| Formula | Space group | Theory | Remark | Net moment [μB/formula unit] |
|---|---|---|---|---|
| CaPdSb | Pnma, #62 | r2SCAN meta-GGA | - | 0.00 |
| NbFe$_2$ | P6$_3$/mmc, #194 | r2SCAN+rVV10 | - | 4.36 |
| Sr$_2$MgZnSi$_2$ | Pmc2$_1$, #26 | r2SCAN meta-GGA | - | 0.00 |
| Ti2Co21B6 | Fm-3m | r2SCAN meta-GGA | the magnetic order is undecided | 25.5 |
| LiMnSiO4 | P212121 | r2SCAN meta-GGA | - | 0.00 |
| Bi$_2$CrS$_4$ | Pm, #6 | r2SCAN+rVV10 | the magnetic order is undecided | 1.00 |
| FePtPdCu | F-43m, #216 | DFT-LDA | another spin order may be lower | 3.70 |
| ZnMn$_2$Se$_4$ | Fd-3m, #227 | r2SCAN meta-GGA | - | 8.00 |
| ZrTi2Co6Sn3 | Immm | r2SCAN meta-GGA | another spin order may be lower | 6.0 |
| Ru$_3$Nb$_5$O$_{16}$ | P-42$_1$m, #113 | r2SCAN meta-GGA | the magnetic order is undecided | 1.00 |
| TbScAl$_4$ | R-3m, #166 | r2SCAN meta-GGA | 4f moments left out | 0.00 |
| Ba$_3$H$_5$Cl | R3m, #160 | r2SCAN+rVV10 | - | 0.00 |
| BaAg$_2$SnSe$_4$ | I222, #23 | HSEsol | - | 0.00 |
| Lu$_2$Os$_2$O$_7$ | Fd-3m, #227 | r2SCAN meta-GGA | the magnetic order is undecided | 0.00 |
| RbKNaTlF$_6$ | P2$_1$/c, #14 | r2SCAN meta-GGA | - | 0.00 |
| CoPtNi | Imm2, #44 | optB88-vdW | - | 2.74 |